{"formula": "Na2MnCl4", "sg": "No. 55", "xc": "r2SCAN+U+rVV10", "unit cell volume [Å³]": 309.3, "number of atoms in the cell": 14, "volume per atom [Å³]": 22.09}
{"formula": "LiPaF6", "sg": "R-3", "xc": "r2SCAN", "volume of the conventional unit cell (hexagonal axes) [Å³]": 339.1, "number of atoms in the cell": 24}
{"formula": "MgZnO2", "sg": "C2/m", "xc": "PBE", "cell volume V [Å³]": 237.4, "number of formula units Z": 6, "volume per atom [Å³]": 9.893}
{"formula": "PaPt2In", "sg": "No. 38", "xc": "r2SCAN", "unit cell volume (Z = 2) [Å³]": 165.0, "volume per atom [Å³]": 20.62}
{"formula": "3R-NbSe2", "xc": "vdW-DF3-opt2", "unit cell volume (hexagonal axes) [Å³]": 195.7, "number of formula units Z": 3, "volume per atom [Å³]": 21.75}
{"formula": "TaNbCN", "sg": "No. 157", "xc": "PBEsol", "unit cell volume (Z = 3) [Å³]": 131.4, "volume per atom [Å³]": 10.95}
{"formula": "CaZn6Si2", "sg": "No. 123", "xc": "r2SCAN", "unit cell volume (9 atoms) [Å³]": 146.2}
{"formula": "Ca5Ag", "sg": "No. 123", "xc": "r2SCAN+SOC", "unit-cell volume (6 atoms) [Å³]": 220.4, "volume per atom [Å³]": 36.74}
{"formula": "BaPdGeSi2", "sg": "I4mm", "xc": "LAK", "unit-cell volume (10 atoms) [Å³]": 214.1}
{"formula": "Li2SrTaNbO7", "sg": "P4/mmm", "xc": "PBEsol", "conventional cell volume [Å³]": 281.7, "number of formula units Z": 2}
{"formula": "K2SnGeI6", "sg": "No. 6", "xc": "r2SCAN", "volume of the conventional unit cell [Å³]": 438.2, "number of atoms in the cell": 10}
{"formula": "Na2Ni3O6", "sg": "Cm", "xc": "r2SCAN+U", "conventional cell volume (Z = 2) [Å³]": 229.2}
{"formula": "ZrPbTe", "sg": "No. 129", "xc": "MS0", "unit cell volume [Å³]": 152.0, "number of atoms in the cell": 6}
{"formula": "RbY18Au38", "sg": "No. 123", "xc": "r2SCAN", "cell volume V (Z = 1) [Å³]": 1230, "volume per atom [Å³]": 21.58}
{"formula": "SrCaO2", "sg": "No. 141", "xc": "HSE06", "volume of the unit cell [Å³]": 249.5, "number of atoms in the cell": 16, "volume per atom [Å³]": 15.59}
{"formula": "Rb2SiSe3", "sg": "No. 2", "xc": "r2SCAN", "unit-cell volume (Z = 2) [Å³]": 407.4}